Simulation summary

At the r2SCAN+U+rVV10 level, PbVBr4 (C2/m) shows an in-plane hole effective mass m*_h,∥ of 2.5 m0, a valence-band density-of-states effective mass of 3.5 m0, an effective density of states in the valence band at room temperature of 1.7e+20 per cm³, a spacing between the uppermost valence band and the next one of like spin of 0.31 eV and an energy distance to the opposite-spin VBM of 0.92 eV.